Computed values

Q: What does PBE give for ScGaAl₂N₄ (P3m1, #156)?
A: The volume of the conventional unit cell is 95.12 Å³ and the number of formula units Z is 1.

Task: estimate the r²SCAN+rVV10 result for α-NF₃.
Answer: volume of the conventional unit cell (Z = 4) 207.0 Å³

Q: What does LDA give for Pt₂Cu (Fd-3m, #227)?
A: The volume of the conventional unit cell is 375.5 Å³ and the number of formula units Z is 8.

Task: estimate the PET-OMat-S (machine-learned potential) result for CoRu₂Cu (P4/mmm, #123).
Answer: volume of the conventional unit cell 50.47 Å³ and number of formula units Z 1

Q: What does r²SCAN give for Co₂GaGe (Fm-3m, #225)?
A: The volume of the conventional unit cell (Z = 4) is 188.5 Å³.

Q: What does r²SCANh give for scheelite-type BaWO₄?
A: The volume of the conventional unit cell is 402.5 Å³ and the number of atoms in the cell is 24.

Task: estimate the LDA result for hcp Pd (P63/mmc).
Answer: volume of the conventional unit cell (2 atoms) 28.50 Å³

Q: What does PBE give for ZnY₂SnS₆ (P-6m2, #187)?
A: The volume of the conventional unit cell is 242.3 Å³, the number of formula units Z is 1 and the volume per atom is 24.23 Å³.

Task: estimate the PBEsol result for ScZn₂SbS₃O₃ (P1, #1).
Answer: volume of the conventional unit cell (Z = 1) 154.4 Å³

Task: estimate the PBEsol result for Sn₈CSi (I-4, #82).
Answer: volume of the conventional unit cell 569.1 Å³ and number of formula units Z 2

Task: estimate the PBE result for Tc2FeAl (Fm-3m).
Answer: volume of the conventional unit cell 216.8 Å³ and number of formula units Z 4

Q: What does HSE06 give for HfVF6 (Fm-3m)?
A: The volume of the conventional unit cell is 543.0 Å³, the number of formula units Z is 4 and the volume per atom is 16.97 Å³.

Q: What does PBE give for LaMn₆Ge₄P₂ (Cmcm, #63)?
A: The volume of the conventional unit cell (Z = 4) is 758.2 Å³.

Q: What does PBE give for Al₄P₃As (Amm2, #38)?
A: The volume of the conventional unit cell is 343.9 Å³, the number of formula units Z is 2 and the volume per atom is 21.50 Å³.

Q: What does PBEsol+SOC give for K2PtCl6-type Rb₂TiCl₆?
A: The volume of the conventional unit cell (36 atoms) is 972.1 Å³.

Q: What does SevenNet-l3i5 (machine-learned potential) give for Pb₂SnZrO₆ (P4/mmm, #123)?
A: The volume of the conventional unit cell is 144.6 Å³ and the number of formula units Z is 1.

Task: estimate the r²SCAN+U result for FeTi₃TaO₁₀ (P4₂nm, #102).
Answer: volume of the conventional unit cell 321.9 Å³ and number of atoms in the cell 30

Q: What does SOGGA give for Hf₅C₃P₂ (R-3m, #166)?
A: The volume of the conventional unit cell (hexagonal axes) is 424.5 Å³, the number of formula units Z is 3 and the volume per atom is 14.15 Å³.

Q: What does r²SCAN+SOC give for RuSn₂ (I4/mcm, #140)?
A: The volume of the conventional unit cell (Z = 4) is 234.8 Å³ and the volume per atom is 19.56 Å³.

Q: What does PET-MAD-S 1.6 (machine-learned potential) give for W₂MoS₉ (P-3m1, #164)?
A: The volume of the conventional unit cell is 303.9 Å³ and the number of formula units Z is 1.

Q: What does PET-OMAD-S (machine-learned potential) give for Ta₂Nb₃Mo (Amm2, #38)?
A: The volume of the conventional unit cell (Z = 2) is 205.9 Å³.

Q: What does r²SCAN give for L12 MnNi₃?
A: The volume of the conventional unit cell (Z = 1) is 44.68 Å³.

Task: estimate the r²SCAN+rVV10 result for Ag₃Au₂SbTe₄ (Cmc2₁, #36).
Answer: volume of the conventional unit cell 1064 Å³ and number of formula units Z 4

Q: What does r²SCAN+rVV10 give for Zn4MnTe5 (I-4)?
A: The volume of the conventional unit cell is 574.2 Å³, the number of formula units Z is 2 and the volume per atom is 28.71 Å³.

Task: estimate the PBEsol+D3 result for Ba₂In₂O₅ (I-42m, #121).
Answer: volume of the conventional unit cell 311.8 Å³ and number of atoms in the cell 18

Task: estimate the HSE06 result for ZrMoSi₂ (P2₁/m, #11).
Answer: volume of the conventional unit cell (8 atoms) 125.2 Å³ and volume per atom 15.65 Å³

Q: What does HSE06+D3 give for Sn₉W₄Se₄S₁₉ (P3, #143)?
A: The volume of the conventional unit cell is 784.1 Å³ and the number of atoms in the cell is 36.

Q: What does r²SCAN give for BaCaAuAg (Amm2)?
A: The volume of the conventional unit cell (Z = 2) is 244.0 Å³ and the volume per atom is 30.50 Å³.

Task: estimate the LDA result for K2TaNbO6 (P4/mmm).
Answer: volume of the conventional unit cell 123.6 Å³, number of atoms in the cell 10 and volume per atom 12.36 Å³

Task: estimate the rev-vdW-DF2 result for PbSi₃C₃Sn (P3m1, #156).
Answer: volume of the conventional unit cell 122.0 Å³ and number of formula units Z 1

Q: What does r²SCAN give for VCrGa (P3m1, #156)?
A: The volume of the conventional unit cell is 40.53 Å³ and the number of atoms in the cell is 3.

Task: estimate the PBEsol result for Mg₂TiAu₃ (P4/mmm, #123).
Answer: volume of the conventional unit cell (6 atoms) 102.5 Å³